Calculated properties

With r2SCAN meta-GGA, we obtain for Ge2 K2 O7 Pb2 [P-3] a Ge 4s orbital occupancy per atom of 0.5, an occupied Ge 4s band center relative to the valence band maximum of -6.80 eV, a Ge 4p orbital occupancy per atom of 1.0, an occupied Ge 4p band center relative to the valence band maximum of -3.64 eV, an O 2p orbital occupancy per atom of 5.0 and an occupied O 2p band center relative to the valence band maximum of -1.94 eV.

Calculations on electron transport in 1T-ZrSe2 with r2SCAN + spin-orbit coupling (remark: The undoped crystal's own electrons and holes change the coefficient by 10 μV/K or more up to 10¹⁹ per cm³ at 600 K and up to 10¹⁹ at 900 K, and the second set's often at heavier doping and lower temperature too. Those values hang on the gap, and on giving electrons and holes the same relaxation time. r2SCAN usually makes a gap too narrow. HSE06 gives these bands a gap of 0.80 eV) yield a (S²σ/τ)_max at room temperature subject to abs(S) ≥ 100 μV/K of 19 ×10¹⁰ W/(m K² s).